Task: estimate the LAK result for Ta7Ir [Pm-3, no. 200].
Answer: conventional cell volume 146.7 Å³ and number of formula units Z 1

Task: estimate the r2SCAN+rVV10 result for CuIn3Sb2Te2 [P-4m2, no. 115].
Answer: conventional cell volume 257.9 Å³ and number of atoms in the cell 8

Task: estimate the TPSS result for D023 ZrAl3 [I4/mmm, no. 139].
Answer: conventional cell volume 275.2 Å³ and number of formula units Z 4

Task: estimate the DFT-r2SCAN result for LiTbS2 [R-3m, no. 166].
Answer: conventional cell volume (hexagonal axes, Z = 3) 247.2 Å³

Task: estimate the DFT-PBE result for MgH2P2O5 [P-4, no. 81].
Answer: conventional cell volume (Z = 2) 426.8 Å³

Task: estimate the r2SCAN+U result for FeGe2AsO8 [Cmmm, no. 65].
Answer: conventional cell volume 229.2 Å³ and number of formula units Z 2

Task: estimate the r2SCAN+rVV10 result for PdPtTe [C2/m, no. 12].
Answer: conventional cell volume (12 atoms) 255.5 Å³ and volume per atom 21.29 Å³

Q: What does r2SCAN+rVV10 give for RbMg2Bi2 [I4/mmm]?
A: The conventional cell volume (10 atoms) is 326.4 Å³ and the volume per atom is 32.64 Å³.

Q: What does revTPSS give for KHf4Nb2N9 [C2, no. 5]?
A: The conventional cell volume (Z = 2) is 501.8 Å³.

Q: What does DFT-r2SCAN give for PbLu3V4O16 [I-42m]?
A: The conventional cell volume is 1254 Å³ and the number of formula units Z is 4.

Q: What does r2SCAN+rVV10 give for trigonal Ge2Sb2Te5?
A: The conventional cell volume is 272.1 Å³ and the number of atoms in the cell is 9.

Q: What does DFT-r2SCAN give for NaSiP [Cmcm, no. 63]?
A: The conventional cell volume (12 atoms) is 240.0 Å³ and the volume per atom is 20.00 Å³.

Task: estimate the DFT-r2SCAN result for LiPbTb3Te3 [Pm-3m, no. 221].
Answer: conventional cell volume (Z = 1) 237.9 Å³

Q: What does r2SCAN+U give for Na2NiFeF7 [Imma, no. 74]?
A: The conventional cell volume is 550.9 Å³ and the number of formula units Z is 4.

Task: estimate the MACE-MPA-0 (machine-learned potential) result for Sc3SiSe2 [C2/c, no. 15].
Answer: conventional cell volume 492.3 Å³ and number of formula units Z 4

Q: What does r2SCAN+rVV10 give for SnSe2 [Fdd2]?
A: The conventional cell volume (Z = 24) is 2457 Å³.

Task: estimate the rigid-ion Morse (force field) result for GeO2 [P63/mmc, no. 194].
Answer: conventional cell volume 249.6 Å³ and number of atoms in the cell 12

Task: estimate the DFT-r2SCAN result for K2C2 [I41/acd].
Answer: conventional cell volume (32 atoms) 842.2 Å³

Q: What does AM05 give for 2H-CuScO2?
A: The conventional cell volume (Z = 2) is 101.3 Å³.

Task: estimate the DFT-PBEsol result for Li4I3Cl [Pm-3m].
Answer: conventional cell volume (8 atoms) 190.1 Å³

Task: estimate the PET-OMAD-S+D3(BJ) (machine-learned potential) result for MgZn3S3Te [P3m1, no. 156].
Answer: conventional cell volume (8 atoms) 170.7 Å³

Q: What does r2SCAN+U give for AlCrNbO6 [P42nm, no. 102]?
A: The conventional cell volume is 180.2 Å³ and the number of atoms in the cell is 18.

Q: What does DFT-PBEsol give for TiMoN2 [P-6m2]?
A: The conventional cell volume (4 atoms) is 38.00 Å³.

Q: What does r2SCAN+rVV10 give for CsSmCdTe3 [Cmcm, no. 63]?
A: The conventional cell volume (Z = 4) is 904.8 Å³ and the volume per atom is 37.70 Å³.